Computed values

formula & symmetry & method & result \\
\hline
hexagonal LuNiP & No. 194 & DFT (r2SCAN) & principal EFG component Vzz at the Ni site 4.60 ×10²¹ V/m²; EFG asymmetry parameter η at the Ni site 0.00; Ni quadrupolar coupling magnitude 18.0 MHz; frequency of the uppermost Ni NQR line 9.01 MHz; principal EFG component Vzz at the P site 0.09 ×10²¹ V/m²; EFG asymmetry parameter η at the P site 0.00 \\
Tl2U3S8 & C2/m & r2SCAN+rVV10 & principal EFG component Vzz at the Tl site -5.19 ×10²¹ V/m²; EFG asymmetry parameter η at the Tl site 0.66 \\
(NH4)2Zn2P6O18·8H2O & P-1 & r2SCAN+rVV10 & principal EFG component Vzz at the N site -0.49 ×10²¹ V/m²; EFG asymmetry parameter η at the N site 0.38; N quadrupolar coupling magnitude 0.242 MHz; frequency of the uppermost N NQR line 0.204 MHz \\
trigonal Cr3SeBr7 & No. 156 & r2SCAN+U+rVV10 & principal EFG component Vzz at the Cr site -0.83 ×10²¹ V/m²; EFG asymmetry parameter η at the Cr site 0.03; Cr quadrupolar coupling magnitude 3.01 MHz; frequency of the uppermost Cr NQR line 1.51 MHz; principal EFG component Vzz at the Se site -6.17 ×10²¹ V/m²; EFG asymmetry parameter η at the Se site 0.00 \\
monoclinic Sc4SbAs2Se & No. 10 & DFT (r2SCAN) & principal EFG component Vzz at the Sb site 1.01 ×10²¹ V/m²; EFG asymmetry parameter η at the Sb site 0.50; Sb quadrupolar coupling magnitude 13.3 MHz; frequency of the uppermost Sb NQR line 3.81 MHz; principal EFG component Vzz at the Se site -1.67 ×10²¹ V/m²; EFG asymmetry parameter η at the Se site 0.75 \\
tetragonal Y5Pt2As & No. 140 & DFT (r2SCAN) & principal EFG component Vzz at the As site 0.16 ×10²¹ V/m²; EFG asymmetry parameter η at the As site 0.00; As quadrupolar coupling magnitude 1.22 MHz; frequency of the uppermost As NQR line 0.611 MHz \\
Hf2Zr2Pd & C2/m & DFT (r2SCAN) & principal EFG component Vzz at the Hf site 10.8 ×10²¹ V/m²; EFG asymmetry parameter η at the Hf site 0.52; Hf quadrupolar coupling magnitude 882 MHz; frequency of the uppermost Hf NQR line 184 MHz; principal EFG component Vzz at the Zr site 3.95 ×10²¹ V/m²; EFG asymmetry parameter η at the Zr site 0.77 \\
trigonal HfTaMoO6 & No. 163 & r2SCAN+U & principal EFG component Vzz at the O site 4.21 ×10²¹ V/m²; EFG asymmetry parameter η at the O site 0.47; O quadrupolar coupling magnitude 2.60 MHz; frequency of the uppermost O NQR line 0.751 MHz \\
hexagonal LiSr2CuP2 & No. 187 & DFT (r2SCAN) & principal EFG component Vzz at the Li site 0.42 ×10²¹ V/m²; EFG asymmetry parameter η at the Li site 0.00; Li quadrupolar coupling magnitude 0.407 MHz; frequency of the uppermost Li NQR line 0.204 MHz; principal EFG component Vzz at the Sr site -2.43 ×10²¹ V/m²; EFG asymmetry parameter η at the Sr site 0.00 \\
Mg2Pd3Hg & Cmmm & DFT (r2SCAN) & principal EFG component Vzz at the Mg site -0.81 ×10²¹ V/m²; EFG asymmetry parameter η at the Mg site 0.36; Mg quadrupolar coupling magnitude 3.88 MHz; frequency of the uppermost Mg NQR line 1.14 MHz \\
hexagonal Ca2NiCuP2 & No. 187 & DFT (r2SCAN) & principal EFG component Vzz at the Ca site -1.01 ×10²¹ V/m²; EFG asymmetry parameter η at the Ca site 0.00; Ca quadrupolar coupling magnitude 0.998 MHz; frequency of the uppermost Ca NQR line 0.214 MHz; principal EFG component Vzz at the Cu site 10.0 ×10²¹ V/m²; EFG asymmetry parameter η at the Cu site 0.00 \\
rhombohedral Sc2BiS & No. 166 & DFT (r2SCAN) & principal EFG component Vzz at the Sc site -0.14 ×10²¹ V/m²; EFG asymmetry parameter η at the Sc site 0.00; Sc quadrupolar coupling magnitude 0.755 MHz; frequency of the uppermost Sc NQR line 0.162 MHz; principal EFG component Vzz at the Bi site -9.85 ×10²¹ V/m²; EFG asymmetry parameter η at the Bi site 0.00 \\
orthorhombic Be2PN3 & No. 36 & DFT (r2SCAN) & principal EFG component Vzz at the Be site 0.36 ×10²¹ V/m²; EFG asymmetry parameter η at the Be site 0.25; Be quadrupolar coupling magnitude 0.454 MHz; frequency of the uppermost Be NQR line 0.229 MHz; principal EFG component Vzz at the P site -5.05 ×10²¹ V/m²; EFG asymmetry parameter η at the P site 0.74 \\
YSiBO5 & P31 & DFT (r2SCAN) & principal EFG component Vzz at the Y site -11.2 ×10²¹ V/m²; EFG asymmetry parameter η at the Y site 0.68; principal EFG component Vzz at the Si site -4.19 ×10²¹ V/m²; EFG asymmetry parameter η at the Si site 0.92; principal EFG component Vzz at the B site 0.63 ×10²¹ V/m²; EFG asymmetry parameter η at the B site 0.76 \\
tetragonal CeFe4B4 & No. 86 & DFT (r2SCAN) & principal EFG component Vzz at the Fe site -3.99 ×10²¹ V/m²; EFG asymmetry parameter η at the Fe site 0.79; principal EFG component Vzz at the B site 1.07 ×10²¹ V/m²; EFG asymmetry parameter η at the B site 0.31; B quadrupolar coupling magnitude 1.05 MHz; frequency of the uppermost B NQR line 0.535 MHz \\
monoclinic C14H9BrN2O2 & No. 4 & r2SCAN+rVV10 & principal EFG component Vzz at the Br site 73.8 ×10²¹ V/m²; EFG asymmetry parameter η at the Br site 0.12; Br quadrupolar coupling magnitude 551 MHz; frequency of the uppermost Br NQR line 276 MHz \\
rhombohedral MgHf & No. 166 & DFT (r2SCAN) & principal EFG component Vzz at the Mg site -1.38 ×10²¹ V/m²; EFG asymmetry parameter η at the Mg site 0.00; Mg quadrupolar coupling magnitude 6.64 MHz; frequency of the uppermost Mg NQR line 1.99 MHz; principal EFG component Vzz at the Hf site 18.0 ×10²¹ V/m²; EFG asymmetry parameter η at the Hf site 0.00 \\
tetragonal BaFe4Sb2O12 & No. 87 & r2SCAN+U & principal EFG component Vzz at the Sb site 4.84 ×10²¹ V/m²; EFG asymmetry parameter η at the Sb site 0.24; Sb quadrupolar coupling magnitude 63.5 MHz; frequency of the uppermost Sb NQR line 18.8 MHz \\
tetragonal SrCaIr2N2 & No. 115 & DFT (r2SCAN) & principal EFG component Vzz at the Sr site -3.93 ×10²¹ V/m²; EFG asymmetry parameter η at the Sr site 0.00; Sr quadrupolar coupling magnitude 29.0 MHz; frequency of the uppermost Sr NQR line 4.84 MHz; principal EFG component Vzz at the Ca site -0.39 ×10²¹ V/m²; EFG asymmetry parameter η at the Ca site 0.00 \\
monoclinic CoFeSe4 & No. 14 & DFT (r2SCAN) & principal EFG component Vzz at the Co site -2.74 ×10²¹ V/m²; EFG asymmetry parameter η at the Co site 0.29; Co quadrupolar coupling magnitude 27.9 MHz; frequency of the uppermost Co NQR line 5.92 MHz; principal EFG component Vzz at the Fe site -3.03 ×10²¹ V/m²; EFG asymmetry parameter η at the Fe site 0.46 \\
cubic Mg11Co2 & No. 217 & DFT (r2SCAN) & principal EFG component Vzz at the Co site 3.70 ×10²¹ V/m²; EFG asymmetry parameter η at the Co site 0.77; Co quadrupolar coupling magnitude 37.6 MHz; frequency of the uppermost Co NQR line 7.53 MHz \\
tetragonal Hf2PdCu & No. 123 & DFT (r2SCAN) & principal EFG component Vzz at the Hf site 0.45 ×10²¹ V/m²; EFG asymmetry parameter η at the Hf site 0.00; Hf quadrupolar coupling magnitude 36.9 MHz; frequency of the uppermost Hf NQR line 7.91 MHz; principal EFG component Vzz at the Pd site -4.54 ×10²¹ V/m²; EFG asymmetry parameter η at the Pd site 0.00 \\
rhombohedral Zr4CN3 & No. 166 & DFT (r2SCAN) & principal EFG component Vzz at the C site 0.26 ×10²¹ V/m²; EFG asymmetry parameter η at the C site 0.00 \\
C16H20Cl2FeMnN6O2 & P-1 & r2SCAN+rVV10 & principal EFG component Vzz at the O site -12.4 ×10²¹ V/m²; EFG asymmetry parameter η at the O site 0.82; O quadrupolar coupling magnitude 7.65 MHz; frequency of the uppermost O NQR line 2.08 MHz; principal EFG component Vzz at the Cl site 4.96 ×10²¹ V/m²; EFG asymmetry parameter η at the Cl site 0.41 \\
orthorhombic RbFeF4 & No. 57 & r2SCAN+U & principal EFG component Vzz at the Rb site 5.02 ×10²¹ V/m²; EFG asymmetry parameter η at the Rb site 0.62; Rb quadrupolar coupling magnitude 16.2 MHz; frequency of the uppermost Rb NQR line 8.62 MHz; principal EFG component Vzz at the Fe site -8.80 ×10²¹ V/m²; EFG asymmetry parameter η at the Fe site 0.07 \\
Sr2Pd6P3 & P-62m & DFT (r2SCAN) & principal EFG component Vzz at the Sr site 1.78 ×10²¹ V/m²; EFG asymmetry parameter η at the Sr site 0.00; Sr quadrupolar coupling magnitude 13.1 MHz; frequency of the uppermost Sr NQR line 2.18 MHz; principal EFG component Vzz at the P site -1.15 ×10²¹ V/m²; EFG asymmetry parameter η at the P site 0.18 \\
orthorhombic CaAu2In4 & No. 65 & DFT (r2SCAN) & principal EFG component Vzz at the Ca site 1.87 ×10²¹ V/m²; EFG asymmetry parameter η at the Ca site 0.13; Ca quadrupolar coupling magnitude 1.85 MHz; frequency of the uppermost Ca NQR line 0.396 MHz \\
orthorhombic V12Sn3Bi & No. 47 & DFT (r2SCAN) & principal EFG component Vzz at the Bi site 3.41 ×10²¹ V/m²; EFG asymmetry parameter η at the Bi site 0.53; Bi quadrupolar coupling magnitude 34.8 MHz; frequency of the uppermost Bi NQR line 5.67 MHz \\
monoclinic Fr2AmF7 & No. 15 & DFT (r2SCAN) & principal EFG component Vzz at the Fr site 10.1 ×10²¹ V/m²; EFG asymmetry parameter η at the Fr site 0.46 \\
rhombohedral Sc8CO3N4 & No. 166 & DFT (r2SCAN) & principal EFG component Vzz at the C site -0.19 ×10²¹ V/m²; EFG asymmetry parameter η at the C site 0.00; principal EFG component Vzz at the O site 1.08 ×10²¹ V/m²; EFG asymmetry parameter η at the O site 0.65; O quadrupolar coupling magnitude 0.671 MHz; frequency of the uppermost O NQR line 0.188 MHz \\
Ag2SF & Imma & DFT (r2SCAN) & principal EFG component Vzz at the S site 3.57 ×10²¹ V/m²; EFG asymmetry parameter η at the S site 0.80; S quadrupolar coupling magnitude 6.00 MHz; frequency of the uppermost S NQR line 3.30 MHz; principal EFG component Vzz at the F site 5.69 ×10²¹ V/m²; EFG asymmetry parameter η at the F site 0.09 \\
monoclinic Ca2TiIrO6 & No. 14 & DFT (r2SCAN) & principal EFG component Vzz at the Ca site -2.01 ×10²¹ V/m²; EFG asymmetry parameter η at the Ca site 0.39; Ca quadrupolar coupling magnitude 1.99 MHz; frequency of the uppermost Ca NQR line 0.419 MHz; principal EFG component Vzz at the Ti site -0.69 ×10²¹ V/m²; EFG asymmetry parameter η at the Ti site 0.69 \\